With GGA-PBE, we obtain for monoclinic BSb$_{2}$Sc (Cm, no. 8) a conventional cell volume (24 atoms) of 509.5 Å³.
With r²SCAN, we obtain for Sc2GaVN2 (P63/mmc) a conventional cell volume of 159.6 Å³ and a number of atoms in the cell of 12.
Calculations on Cs4La3CeTe8 (R-3m) with r2SCAN+rVV10 yield a conventional cell volume (hexagonal axes) of 2049 Å³ and a number of formula units Z of 3.
Calculations on rhombohedral PbPtSe (R3, no. 146) with r²SCAN yield a conventional cell volume (hexagonal axes) of 797.8 Å³ and a number of formula units Z of 12.
Calculations on triclinic Cs$_{2}$NaP$_{7}$ (P1, no. 1) with HSEsol yield a conventional cell volume (Z = 1) of 290.2 Å³ and a volume per atom of 29.02 Å³.
Calculations on rhombohedral Pb$_{5}$Se$_{4}$Te (R$\bar{3}$m, no. 166) with HSE yield a conventional cell volume (hexagonal axes, 30 atoms) of 910.9 Å³.
Calculations on YMnSe3 (P63/mmc) with GGA-PBE yield a conventional cell volume of 257.9 Å³, a number of atoms in the cell of 10 and a volume per atom of 25.79 Å³.
With LDA, we obtain for rhombohedral NbSTe (R3m, no. 160) a conventional cell volume (hexagonal axes, Z = 3) of 193.1 Å³ and a volume per atom of 21.46 Å³.